Computed values

- BaCu₂Se₂ [Pnma], selenium self-interstitial, at the defect's most favorable μ limit: r2SCAN with HSE06 band edges (remark: further charges may be stable) midgap formation energy 2.10 eV
- BaGeN₂ [Cmce]: DFT (r2SCAN) average Ba vibrational frequency ω_av 96 cm⁻¹, average Ge vibrational frequency ω_av 269 cm⁻¹, average N vibrational frequency ω_av 477 cm⁻¹
- FrMgPO₄·6H₂O [F4̄3m]: DFT (r2SCAN) V_zz(Fr) 0.00 ×10²¹ V/m², V_zz(Mg) 0.00 ×10²¹ V/m², V_zz(H) 2.95 ×10²¹ V/m², quadrupole asymmetry parameter for hydrogen 0.15, absolute value of the nuclear quadrupole coupling constant of hydrogen 0.204 MHz, highest H NQR frequency 0.160 MHz
- Hf₁₂TiAl₃ [P4/mmm]: DFT (r2SCAN) average Bader volume of Hf 20.6 Å³, average Bader volume of Ti 14.8 Å³, average Bader volume of Al 21.8 Å³
- Heusler Ni₂CuSb: DFT (r2SCAN) magnetic moment 0.00 Bohr magnetons per atom
- ordered KTe₀.₅Se₁.₅ [P2₁/c]: Boltzmann equation in r2SCAN+rVV10 proportion of κ_L due to wave-like phonon tunnelling at 300 K (Boltzmann equation, r2SCAN) 25.00 %, ratio of κ_L in the most conductive direction to that in the least conductive at 300 K (Boltzmann transport, r²SCAN) 2.29, lowest directional κ_L at 300 K (r2SCAN, phonon BTE) 0.36 W/mK, r2SCAN BTE mode-averaged phonon linewidth normalized by frequency at 300 K 4.50 %, average κ_lat (r2SCAN+vdW, 300 K) 0.60 W/mK
- WNi2RhPt [P21/m]: DFT (r2SCAN) resistivity–mean free path product along the worst axis 29.3 ×10⁻¹⁶ Ω m²
- Ca₃SnH₂ [Cmcm]: r2SCAN + spin-orbit coupling (remark: The undoped crystal's own electrons and holes change the coefficient by 10 μV/K or more up to 10¹⁹ per cm³ at 600 K and up to 10²⁰ at 900 K, and the second set's often at heavier doping and lower temperature too. Those values, of which some even have their sign reversed, hang on the gap, and on giving electrons and holes the same relaxation time. r2SCAN usually makes a gap too narrow. HSE06 gives these bands a gap of 0.51 eV) thermopower S (undoped, c direction, 300 K) -631 μV K⁻¹, thermopower S (undoped, c direction, 600 K) -365 μV K⁻¹, thermopower S (undoped, c direction, 900 K) -264 μV K⁻¹
- Ca₂ZrF₈ [I4̄2m]: DFT (r2SCAN) NN Zr–F separation 2.02 Å, NN Ca–F separation 2.19 Å
- SrY2Ag2Al7 [R-3m]: DFT (r2SCAN) real part ε_1 of the complex permittivity for 633 nm light 0.18, imaginary part of the dielectric function at 633 nm 27
- HfTiCAs [P63mc]: DFT (r2SCAN) absorption cross section per unit volume of a small sphere in water from 400 to 700 nm 12 μm²/μm³, absorption cross section per unit volume of a small sphere in water from 700 to 1350 nm 7.3 μm²/μm³
- ferroelectric LiNbO3 [R3c]: hybrid DFT (HSE06) calculated minimum direct band gap 5.18 eV, calculated E_g^SOC 5.09 eV, density 4.66 g cm⁻³, decomposition energy (negative if stable) -27 meV atom⁻¹; vs observed: smallest direct gap = 4.3 eV (single crystal, 298 K, direct transition), optical gap = 3.78 eV (ferroelectric, direct, optical absorption), density = 4.628 g/cm³ (ilmenite, single crystal)
- La₂O(CN₂)₂(110) slab [C2/c], outermost layer N, subsurface C, from the bulk band edges: hybrid DFT (HSE06) conduction band minimum below the vacuum level 1.91 eV
- Fe₇Pd₉ [I4/mmm]: hybrid DFT (HSE06) (remark: not the ground state) atomic volume 14.7 Å³ per atom
- CoCu₂ [P2₁/m]: DFT-PBEsol (remark: not the ground state) magnetic moment 0.00 Bohr magnetons per atom
- Sb2SSe2, sheet, two layers, parallel, Se over Se: PET-OMAD-S+D3(BJ) (machine-learned potential) bilayer E_bind per unit area 0.383 J m⁻²
- amorphous As₁₁Sb₄₂Se₄₇ (at.%): r2SCAN+rVV10 (remark: a learned potential made the glass) mean Born effective charge of arsenic -0.54 e, mean Born effective charge of antimony 2.68 e, mean Born effective charge of selenium -2.28 e
- MgGeTe₂ [R3̄m], hydrogen interstitial defect, at the defect's most favorable μ limit: r2SCAN+rVV10 with HSE06 band edges E_form at the VBM (q = +1) 1.53 eV, E_form at the VBM (q = -1) 2.14 eV
- HgZn₄S₃Te₂ [R3m]: SevenNet-l3i5 (machine-learned potential) (remark: without LO-TO splitting) highest optical phonon frequency at Γ 299 cm⁻¹
- CaLaRh₄Sn₂ [P6̄m2]: DFT (r2SCAN) incompressibility 72 GPa
- CdHgSTe [Pmm2], under biaxial strain of +1.6% in the (001) plane, other dimensions fixed: PET-MAD-S 1.6 (machine-learned potential) lowest zone-center optical phonon frequency (negative if imaginary) 10.28 cm⁻¹
- FrNd(SO₄)₂ [P3̄]: DFT (r2SCAN) ΔH_f -2.21 eV atom⁻¹
- Na₁₅Sn₄ [I4̄3d]: DFT (r2SCAN) rigidity modulus 8.9 GPa, Young's modulus (Y) 22.5 GPa, Poisson's coefficient ν 0.27, density 2.44 g cm⁻³, bulk modulus 16.2 GPa, elastic anisotropy (universal index) 0.46
- Cr₆RuSi [Pm3̄]: DFT (r2SCAN) reflectivity (450 nm) 59 %, reflectivity (550 nm) 59 %, reflectivity (633 nm) 61 %, reflectivity (650 nm) 61 %